First-principles data

Cu vacancy in Cu2InAlSe4 in I-42m (in the growth that favours it most) was studied in r2SCAN with HSE06 band edges, where its defect formation energy at the valence band maximum (q = 0) equals 0.48 eV and its defect formation energy at the valence band maximum (q = -1) equals 0.56 eV. A Cl dopant on an O site in BaZnP2O7 in P-1 (site 2i at 0.3 0.65 0.43, in the growth that favours it most) was studied in r2SCAN with HSE06 band edges, where its defect formation energy at the valence band maximum (q = +1) equals -1.34 eV, its defect formation energy at the valence band maximum (q = 0) equals 3.55 eV and its defect formation energy at the valence band maximum (q = -1) equals 7.50 eV. A Ga antisite on the Al site in GaAlSb2 in P-4m2 (in the growth that favours it most) was studied in r2SCAN+rVV10 with HSE06 band edges, where its defect formation energy at the valence band maximum (q = 0) equals -0.03 eV. Within r2SCAN+rVV10 with HSE06 band edges, an O interstitial in V2O5 in C2/m (in equilibrium with the phases into which the crystal would decompose) (remark: further charges may be stable) is found to have a defect formation energy at the valence band maximum (q = +3) of -1.92 eV, a defect formation energy at the valence band maximum (q = +2) of -1.51 eV, a defect formation energy at the valence band maximum (q = +1) of 0.42 eV, a defect formation energy at the valence band maximum (q = 0) of 2.15 eV, a defect formation energy at the valence band maximum (q = -1) of 5.33 eV and a defect formation energy at the valence band maximum (q = -2) of 7.58 eV. An Ag antisite on the Sb site in monoclinic AgSbS2 in C2/c (in the growth that favours it most) was studied in r2SCAN with HSE06 band edges (remark: further charges may be stable), where its defect formation energy at the valence band maximum (q = 0) equals 1.60 eV and its defect formation energy at the valence band maximum (q = -2) equals 2.76 eV. Within r2SCAN+rVV10 with HSE06 band edges, the Cd vacancy in RbCdCl3 in Pnma (in the growth that favours it most) is found to have a defect formation energy at the valence band maximum (q = +2) of 1.81 eV, a defect formation energy at the valence band maximum (q = +1) of 2.38 eV, a defect formation energy at the valence band maximum (q = 0) of 3.04 eV, a defect formation energy at the valence band maximum (q = -1) of 4.14 eV and a defect formation energy at the valence band maximum (q = -2) of 6.92 eV. Within r2SCAN with HSE06 band edges, the Co vacancy in CoSbS3 in Pnma (in the growth that favours it most) (remark: further charges may be stable) is found to have a defect formation energy at the valence band maximum (q = +3) of 2.33 eV, a defect formation energy at the valence band maximum (q = +2) of 1.40 eV, a defect formation energy at the valence band maximum (q = +1) of 1.57 eV, a defect formation energy at the valence band maximum (q = 0) of 1.71 eV, a defect formation energy at the valence band maximum (q = -1) of 2.07 eV and a defect formation energy at the valence band maximum (q = -3) of 3.38 eV. A Cl dopant on an O site in Ca2(Se2O5)(SeO3) in P-1 (site 2i at 0.25 0.07 0.96, in the growth that favours it most) was studied in r2SCAN with HSE06 band edges, where its defect formation energy at the valence band maximum (q = +1) equals -0.32 eV, its defect formation energy at the valence band maximum (q = 0) equals 2.04 eV and its defect formation energy at the valence band maximum (q = -1) equals 5.04 eV. Within r2SCAN with HSE06 band edges, a Mo antisite on the Al site in Al2MoO6 in P42/mnm (in the growth that favours it most) (remark: further charges may be stable; Its formation energy is below zero at every Fermi level, so either the crystal takes up this defect in bulk, or a competing phase that would limit it isn't listed) is found to have a defect formation energy at the valence band maximum (q = +3) of -5.80 eV, a defect formation energy at the valence band maximum (q = +2) of -4.54 eV and a defect formation energy at the valence band maximum (q = +1) of -2.51 eV. Within r2SCAN with HSE06 band edges, a C dopant on an O site in BaGe4O9 in P321 (site 6g at 0.25 0.51 0.33, in the growth that favours it most) (remark: further charges may be stable; The perfect crystal gains by a distortion that a defect or a carrier set off in another calculation, so it is probably unstable at 0 K, and these numbers are for the undistorted form) is found to have a defect formation energy at the valence band maximum (q = 0) of 3.84 eV and a defect formation energy at the valence band maximum (q = -1) of 7.86 eV. An Au dopant on a Ge site in zinc-blende GeSi (in the growth that favours it most) was studied in r2SCAN with HSE06 band edges (remark: further charges may be stable), where its defect formation energy at the valence band maximum (q = 0) equals 1.39 eV, its defect formation energy at the valence band maximum (q = -1) equals 1.91 eV, its defect formation energy at the valence band maximum (q = -2) equals 2.94 eV and its defect formation energy at the valence band maximum (q = -3) equals 4.47 eV. Cl on O's site in Cs3IO5 in Cmcm (site 8g at 0.19 0.75 0.25, in equilibrium with the phases into which the crystal would decompose) was studied in r2SCAN with HSE06 band edges, where its defect formation energy at the valence band maximum (q = +1) equals 0.87 eV, its defect formation energy at the valence band maximum (q = 0) equals 2.35 eV and its defect formation energy at the valence band maximum (q = -1) equals 4.79 eV. Within r2SCAN with HSE06 band edges, a Cu antisite on the Ga site in chalcopyrite CuGaS2 (in the growth that favours it most) is found to have a defect formation energy at the valence band maximum (q = -2) of 2.43 eV. Within r2SCAN+rVV10 with HSE06 band edges, Te on Si's site in Ag2CdSiTe4 in I-42m (in the growth that favours it most) is found to have a defect formation energy at the valence band maximum (q = +2) of 1.47 eV, a defect formation energy at the valence band maximum (q = +1) of 1.23 eV, a defect formation energy at the valence band maximum (q = 0) of 1.38 eV, a defect formation energy at the valence band maximum (q = -1) of 2.38 eV and a defect formation energy at the valence band maximum (q = -2) of 3.58 eV. Sr on Rb's site in Rb2Pd3Se4 in Fddd (in the growth that favours it most) was studied in r2SCAN+rVV10 with HSE06 band edges (remark: further charges may be stable), where its defect formation energy at the valence band maximum (q = +1) equals 0.44 eV. Zn on Mg's site in MgCN2 in R-3m (in the growth that favours it most) was studied in r2SCAN with HSE06 band edges, where its defect formation energy at the valence band maximum (q = 0) equals 1.75 eV, its defect formation energy at the valence band maximum (q = -1) equals 6.47 eV and its defect formation energy at the valence band maximum (q = -2) equals 11.38 eV. Within r2SCAN with HSE06 band edges, a Fe dopant on a Mo site in triclinic Ag2Mo2O7 (site 2i at 0.33 0.32 0.75, in equilibrium with the phases into which the crystal would decompose) is found to have a defect formation energy at the valence band maximum (q = -1) of 3.61 eV, a defect formation energy at the valence band maximum (q = -2) of 5.68 eV and a defect formation energy at the valence band maximum (q = -3) of 8.14 eV. Interstitial H in Cu2HgSnS4 in I-42m (in the growth that favours it most) was studied in r2SCAN with HSE06 band edges, where its defect formation energy at the valence band maximum (q = +1) equals 0.80 eV, its defect formation energy at the valence band maximum (q = 0) equals 1.49 eV and its defect formation energy at the valence band maximum (q = -1) equals 2.85 eV. The Au vacancy in BiAuO3 in Pnma (in equilibrium with the phases into which the crystal would decompose) was studied in r2SCAN+rVV10 with HSE06 band edges, where its defect formation energy at the valence band maximum (q = +1) equals 2.00 eV, its defect formation energy at the valence band maximum (q = -1) equals 3.20 eV and its defect formation energy at the valence band maximum (q = -3) equals 4.96 eV. Within r2SCAN+rVV10 with HSE06 band edges, an Er dopant on an In site in Ba3In2P4 in C2/c (in the growth that favours it most) is found to have a defect formation energy at the valence band maximum (q = +2) of 1.25 eV, a defect formation energy at the valence band maximum (q = 0) of 0.77 eV, a defect formation energy at the valence band maximum (q = -1) of 2.73 eV and a defect formation energy at the valence band maximum (q = -2) of 4.85 eV. The O vacancy in BaPd(PO4)2 in C2/m (site 4i at 0.32 0 0.88, in equilibrium with the phases into which the crystal would decompose) was studied in r2SCAN with HSE06 band edges (remark: further charges may be stable), where its defect formation energy at the valence band maximum (q = +2) equals -0.09 eV, its defect formation energy at the valence band maximum (q = +1) equals 0.92 eV and its defect formation energy at the valence band maximum (q = 0) equals 3.09 eV. The O vacancy in BaWTeO5F2 in P21/c (site 4e at 0.29 0.51 0.41, in the growth that favours it most) was studied in r2SCAN with HSE06 band edges (remark: further charges may be stable), where its defect formation energy at the valence band maximum (q = +2) equals -3.53 eV, its defect formation energy at the valence band maximum (q = +1) equals -0.62 eV and its defect formation energy at the valence band maximum (q = 0) equals 1.59 eV. A vanadium dopant on a Sn site in tetragonal SrSnO3 in I4/mcm (in the growth that favours it most) was studied in r2SCAN with HSE06 band edges, where its defect formation energy at the valence band maximum (q = +1) equals -1.53 eV, its defect formation energy at the valence band maximum (q = 0) equals 1.00 eV and its defect formation energy at the valence band maximum (q = -1) equals 4.39 eV. A N interstitial in chalcopyrite BeSiN2 (in the growth that favours it most) was studied in r2SCAN with HSE06 band edges (remark: further charges may be stable), where its defect formation energy at the valence band maximum (q = +3) equals 3.45 eV, its defect formation energy at the valence band maximum (q = +2) equals 3.56 eV, its defect formation energy at the valence band maximum (q = +1) equals 4.52 eV, its defect formation energy at the valence band maximum (q = 0) equals 7.04 eV and its defect formation energy at the valence band maximum (q = -1) equals 10.85 eV. The Ag vacancy in AgInSeS in Cc (in the growth that favours it most) was studied in r2SCAN+rVV10 with HSE06 band edges, where its defect formation energy at the valence band maximum (q = 0) equals 1.11 eV and its defect formation energy at the valence band maximum (q = -1) equals 1.17 eV. A P dopant on an O site in bixbyite Dy2O3 (in the growth that favours it most) was studied in r2SCAN with HSE06 band edges (remark: further charges may be stable), where its defect formation energy at the valence band maximum (q = +3) equals -4.60 eV, its defect formation energy at the valence band maximum (q = +2) equals -1.87 eV, its defect formation energy at the valence band maximum (q = +1) equals 0.02 eV, its defect formation energy at the valence band maximum (q = 0) equals 3.59 eV and its defect formation energy at the valence band maximum (q = -1) equals 6.79 eV. Within r2SCAN with HSE06 band edges, a Ti antisite on the Ca site in CaTiTeO6 in P312 (in the growth that favours it most) is found to have a defect formation energy at the valence band maximum (q = +2) of -2.50 eV and a defect formation energy at the valence band maximum (q = 0) of 3.80 eV. A H interstitial defect in gamma-MnP4 (in the growth that favours it most) was studied in r2SCAN with HSE06 band edges, where its defect formation energy at the valence band maximum (q = +1) equals 0.58 eV, its defect formation energy at the valence band maximum (q = 0) equals 1.67 eV and its defect formation energy at the valence band maximum (q = -1) equals 3.21 eV. Within r2SCAN+rVV10 with HSE06 band edges, a Se antisite on the Cd site in Ag2CdSiSe4 in I-42m (in the growth that favours it most) (remark: further charges may be stable) is found to have a defect formation energy at the valence band maximum (q = +2) of 1.66 eV, a defect formation energy at the valence band maximum (q = +1) of 1.12 eV, a defect formation energy at the valence band maximum (q = 0) of 0.89 eV, a defect formation energy at the valence band maximum (q = -1) of 1.78 eV and a defect formation energy at the valence band maximum (q = -2) of 2.97 eV. Within r2SCAN with HSE06 band edges, a Ni dopant on a Cu site in alpha-CuAlCl4 (in the growth that favours it most) is found to have a defect formation energy at the valence band maximum (q = +1) of 0.16 eV, a defect formation energy at the valence band maximum (q = 0) of 1.44 eV and a defect formation energy at the valence band maximum (q = -1) of 4.82 eV. Within r2SCAN with HSE06 band edges, a Na dopant on a Sr site in Li2SrGeS4 in I-42m (in the growth that favours it most) is found to have a defect formation energy at the valence band maximum (q = +1) of 1.02 eV, a defect formation energy at the valence band maximum (q = 0) of 1.06 eV and a defect formation energy at the valence band maximum (q = -1) of 1.47 eV. Within r2SCAN with HSE06 band edges, the Ge vacancy in LiGeSe2 in P-1 (site 2i at 0.07 0.62 0.95, in the growth that favours it most) (remark: further charges may be stable) is found to have a defect formation energy at the valence band maximum (q = +2) of 0.35 eV, a defect formation energy at the valence band maximum (q = +1) of 0.71 eV, a defect formation energy at the valence band maximum (q = 0) of 1.29 eV, a defect formation energy at the valence band maximum (q = -1) of 2.88 eV and a defect formation energy at the valence band maximum (q = -2) of 3.78 eV.